DFT results

Compound & Symmetry & Case & Theory & Remark & Result \\
\hline
triclinic C38H30Ge2O2Pt & P-1, #2 & - & r2SCAN+rVV10 & - & magnitude of CQ(O) 2.21 MHz; highest ν_NQR(O) 0.653 MHz \\
trigonal AsSeI & P3m1, #156 & - & PET-OMat-S+D3(BJ) (machine-learned potential) & - & min. optical phonon freq. at Γ (imag. as negative) 80.56 1/cm; average κL at room temperature 2.884 W/(m K); 300 K lattice thermal conductivity (LTC) transverse to the c axis 3.925 W/(m K); lattice thermal conductivity parallel to c (300 K) 0.803 W/(m K); direction-averaged lattice contribution to the thermal conductivity at room temperature with every element isotopically pure 2.890 W/(m K) \\
cubic barium strontium plutonium oxide Ba4SrPu3O12 & Im-3m, #229 & - & r²SCAN & - & volume 17.2 Å³/atom \\
triclinic sodium hafnium oxide Na6Hf2O7 & P-1, #2 & - & HSE & - & computed bandgap energy 4.50 eV \\
triclinic SrMg2(AsO4)2 & P-1, #2 & at a temperature of 300 K & r²SCAN & - & phonon frequency below which 50% of the heat is carried for a grain size of 100 nm 64 1/cm; phonon frequency below which 90% of the heat is carried for a grain size of 100 nm 187 1/cm \\
tetragonal Ca-Fe-Al compound CaFe4Al8 & I4/mmm, #139 & - & r²SCAN & - & heat of formation -0.30 eV/atom \\
orthorhombic Ti-Nb compound Ti7Nb3 & Immm, #71 & - & r²SCAN & - & 3d-projected local density of states at the Fermi level per eV per titanium atom 1.23; 4d-projected local density of states at the Fermi level per eV per niobium atom 0.71 \\
trigonal barium calcium chromium oxide BaCaCr2O8 & P-3m1, #164 & valence-band holes & r2SCAN + SOC & - & maximum power factor per unit relaxation time (PF/τ) at room temperature 11 ×10¹⁰ W/(m K² s); maximum power factor per unit relaxation time (PF/τ) at 600 K 21 ×10¹⁰ W/(m K² s); maximum power factor per unit relaxation time (PF/τ) at 900 K 25 ×10¹⁰ W/(m K² s) \\
Sr14Nb6O29 & P1 & Sr vacancy, site 1a at 0.62 0.88 0.24 & r2SCAN with HSE06 band edges & The perfect crystal gains by a distortion that a defect or a carrier set off in another calculation, so it is probably unstable at 0 K, and these numbers are for the undistorted form & ZPL energy for electron capture by the -1 charge state 3.43 eV; relaxation energy for electron capture in charge state -1 1.67 eV; mean energy of the phonons coupled to electron capture by a center of charge -1 57 meV; Huang–Rhys factor (lower bound) for electron capture in the -1 charge state 29.1; classical nonradiative multiphonon (NMP) barrier for electron capture in charge state -1 0.46 eV; vertical emission energy for radiative electron capture by the -1 state 1.76 eV \\
orthorhombic Al4NAs3 & Amm2, #38 & +1% isotropic strain within the (001) plane & mBEEF & - & strain-induced change in total energy 1.451 meV atom⁻¹; average in-plane stress (tensile positive) 1.272 GPa \\
tetragonal scandium tungsten silicide ScW2Si2 & P4/mbm, #127 & - & GGA-PBEsol & - & min. optical phonon freq. at Γ (imag. as negative) 75.57 1/cm \\
BaVO3Cl & Pnma & at 600 K & r²SCAN & - & median group speed of heat-carrying modes in the direction of best heat conduction 3.6 km s⁻¹; τ_median of heat carriers along the axis of largest κ 0.36 ps \\
BiGaO3 & Pcca & - & HSE06 with spin-orbit coupling where it matters, at 300 K & - & conduction-band DOS effective mass from HSE06 0.39 m_0 \\
ZrTa3C4 & I4/mmm & - & SevenNet-l3i5 (machine-learned potential) & - & min. optical phonon freq. at Γ (imag. as negative) 109.3 1/cm \\
Zn2In3Ga4 & C2/m & - & r²SCAN & - & C44 10.9 GPa; C55 9.1 GPa; C66 9.1 GPa; C15 -7.2 GPa; C25 -6.1 GPa; C35 3.4 GPa \\
hexagonal Ta3Ru3GeSi2 & P-62m, #189 & - & LAK & - & near-Fermi-level density of states (DOS, window half-width ≈ 0.4 eV) 0.518 states/eV per atom \\